formula  symmetry  method  principal component of the electric field gradient at the palladium site [×10²¹ V/m²]  EFG asymmetry parameter η at the Pd site  size of the Pd NMR quadrupolar coupling C_Q [MHz]  highest-frequency Pd NQR line [MHz]  principal component of the electric field gradient at the indium site [×10²¹ V/m²]  EFG asymmetry parameter η at the In site
Pd3Au2In3  P6_3/mcm  r²SCAN  -3.19  0.35  50.8  14.9  -11.3  0.29